Task: estimate the PBEsol+DMFT result for CoNi2Cu2 (P-3m1).
Answer: maximum PM-phase persistent d-shell moment 0.987 μB, largest equal-time local magnetic moment of any d shell 1.662 μB and mass enhancement factor 2.312